DFT (r2SCAN) predicts that Cu2MgSe4Sn (P-42m) has a Cu 3d partial density of states at the Fermi level per eV per Cu atom of 0.069, a Sn 5s partial density of states at the Fermi level per eV per Sn atom of 0.007, a Sn 5p partial density of states at the Fermi level per eV per Sn atom of 0.002 and a Se 4p partial density of states at the Fermi level per eV per Se atom of 0.039.
DFT (r2SCAN) predicts that Ag7SbSe6 (R3) has an Ag 4d partial density of states at the Fermi level per eV per Ag atom of 0.030, a Sb 5s partial density of states at the Fermi level per eV per Sb atom of 0.007, a Sb 5p partial density of states at the Fermi level per eV per Sb atom of 0.006 and a Se 4p partial density of states at the Fermi level per eV per Se atom of 0.12.
DFT (r2SCAN) predicts that YbH2 (P63/mmc) has an Yb 5d partial density of states at the Fermi level per eV per Yb atom of 0.12, an Yb 4f partial density of states at the Fermi level per eV per Yb atom of 0.23 and a H 1s partial density of states at the Fermi level per eV per H atom of 0.013.
DFT (r2SCAN) predicts that Bi3InRh4Sr2 (P-4m2) has a Sr 4d partial density of states at the Fermi level per eV per Sr atom of 0.47, a Rh 4d partial density of states at the Fermi level per eV per Rh atom of 0.74, an In 5s partial density of states at the Fermi level per eV per In atom of 0.063, an In 5p partial density of states at the Fermi level per eV per In atom of 0.57, a Bi 6s partial density of states at the Fermi level per eV per Bi atom of 0.040 and a Bi 6p partial density of states at the Fermi level per eV per Bi atom of 0.48.
DFT (r2SCAN) predicts that Ca4InZn (C2/c) has a Ca 3d partial density of states at the Fermi level per eV per Ca atom of 0.42, a Zn 3d partial density of states at the Fermi level per eV per Zn atom of 0.005, an In 5s partial density of states at the Fermi level per eV per In atom of 0.013 and an In 5p partial density of states at the Fermi level per eV per In atom of 0.53.
DFT (r2SCAN) gives B2Co5CuSc2 (P4/mbm) a Sc 3d partial density of states at the Fermi level per eV per Sc atom of 0.32, a Co 3d partial density of states at the Fermi level per eV per Co atom of 0.52, a Cu 3d partial density of states at the Fermi level per eV per Cu atom of 0.25 and a B 2p partial density of states at the Fermi level per eV per B atom of 0.18.
DFT (r2SCAN) gives AlFe4V3 (Pmmm) a V 3d partial density of states at the Fermi level per eV per V atom of 0.73, a Fe 3d partial density of states at the Fermi level per eV per Fe atom of 1.10 and an Al 3p partial density of states at the Fermi level per eV per Al atom of 0.19.
DFT (r2SCAN) predicts that Y3Mg3IrCuZn (P-6) has an Y 4d partial density of states at the Fermi level per eV per Y atom of 1.42, an Ir 5d partial density of states at the Fermi level per eV per Ir atom of 0.34, a Cu 3d partial density of states at the Fermi level per eV per Cu atom of 0.093 and a Zn 3d partial density of states at the Fermi level per eV per Zn atom of 0.011.
DFT (r2SCAN) gives Rh2YZr (P4/mmm) an Y 4d partial density of states at the Fermi level per eV per Y atom of 0.59, a Zr 4d partial density of states at the Fermi level per eV per Zr atom of 0.69 and a Rh 4d partial density of states at the Fermi level per eV per Rh atom of 0.54.
DFT (r2SCAN) predicts that RhPd2Zn3Ga3 (P-62m) has a Rh 4d partial density of states at the Fermi level per eV per Rh atom of 0.65, a Pd 4d partial density of states at the Fermi level per eV per Pd atom of 0.34, a Zn 3d partial density of states at the Fermi level per eV per Zn atom of 0.012, a Ga 4s partial density of states at the Fermi level per eV per Ga atom of 0.11 and a Ga 4p partial density of states at the Fermi level per eV per Ga atom of 0.44.
r2SCAN+rVV10 gives Mg2InBi2 (P21/m) an In 5s partial density of states at the Fermi level per eV per In atom of 0.22, an In 5p partial density of states at the Fermi level per eV per In atom of 0.19, a Bi 6s partial density of states at the Fermi level per eV per Bi atom of 0.010 and a Bi 6p partial density of states at the Fermi level per eV per Bi atom of 0.40.
DFT (r2SCAN) predicts that AlCu2Mg (P63/mmc) has a Cu 3d partial density of states at the Fermi level per eV per Cu atom of 0.068 and an Al 3p partial density of states at the Fermi level per eV per Al atom of 0.46.